Calculated properties

| compound | symmetry | functional | unit-cell volume (12 atoms) [Å³] | volume per atom [Å³] |
|---|---|---|---|---|
| WSeBr2I2 | P1, #1 | r2SCAN+rVV10 | 406.3 | 33.86 |